Simulation summary

a hydrogen-like model (on r2SCAN+rVV10's band mass) gives the point defect Ne$_{In}$ in zinc-blende InP (remark: a hydrogen-like estimate) a defect acceptor level above the VBM (DD-RSH-CAM) of 0.04 eV.